Calculated properties

r2SCAN + SOC run on BaGaAsO [P63mc, no. 186], holes finished: largest ratio of power factor to scattering time at 300 K = 6.9 ×10¹⁰ W/(m K² s), largest ratio of power factor to scattering time at 600 K = 22 ×10¹⁰ W/(m K² s), largest ratio of power factor to scattering time at 900 K = 36 ×10¹⁰ W/(m K² s)
r2SCAN run on V6PtGa(110) slab [Pm-3, no. 200], half a layer of V termination above 2 V and PtGa finished: electron work function = 4.02 eV
r2SCAN run on CsOsO4 [I41/a, no. 88] finished: magnetic moment = 0.00 μ_B/atom
OFR2 run on Al2Sn2Se3S [Fmm2, no. 42], -3% uniaxial strain along [010] finished: average DOS within approximately ±0.2 eV of the Fermi level = 0.241 states/eV per atom, total energy per atom referenced to zero strain = 2.228 meV/atom, uniaxial stress σ (positive in tension) = -1.052 GPa
the study of a defect in HSE06 (with r2SCAN+rVV10's lattice and size correction) run on (As4S5)(S8)3 [P1], P on S's site finished: EC − ED (HSE06) = 2.87 eV, acceptor transition level of the defect above the valence band maximum (HSE06) = 2.14 eV, deepest defect level from the nearest band edge (HSE06) = 1.10 eV
HSE06 with spin-orbit coupling run on Cu2InAlSe2S2 [P1, no. 1] finished: minimum direct gap minus fundamental gap from HSE06 with spin-orbit coupling = 0.00 eV, HSE06 band gap reduction due to spin-orbit coupling = 0.02 eV
r2SCAN+U shifted to the HSE06 gap run on RbKUF6 [P-31c, no. 163] finished: refractive index n (λ → ∞) = 1.41, optical permittivity ε_opt = 2.00, index of refraction at 589 nm = 1.42, Δn(λ → ∞) = 0.022, birefringence Δn at 589 nm = 0.022, Abbe number = 71
r2SCAN run on ScCoCuSi2 [I-4m2] finished: Vzz(Si) = -0.69 ×10²¹ V/m², asymmetry parameter η of the Si EFG tensor = 0.14
r2SCAN+U run on Ba2Tb2Co4O11 [P2, no. 3] finished: interband ε2 averaged over 800–2500 nm = 4.3
r2SCAN run on CaRh2 [Fd-3m, no. 227] finished: free-carrier plasma energy without interband screening = 4.74 eV, lowest-energy plasmon = 9.96 eV, plasmonic figure of merit −ε′/ε″ at 633 nm = 0.90, opaque-surface solar absorptance α_sol = 30 %, visible light transmission (VLT) through a 10 nm film = 24 %, interband ε2 averaged over 800–2500 nm = 52
PBEsol run on Ti3TaC2 [R-3m, no. 166] (remark: without LO-TO splitting) finished: maximum zone-center phonon frequency (no LO-TO splitting) = 731 1/cm
r2SCAN run on ZrInSn [Cmcm], (001) surface, 4.2 Å film finished: electron work function = 4.09 eV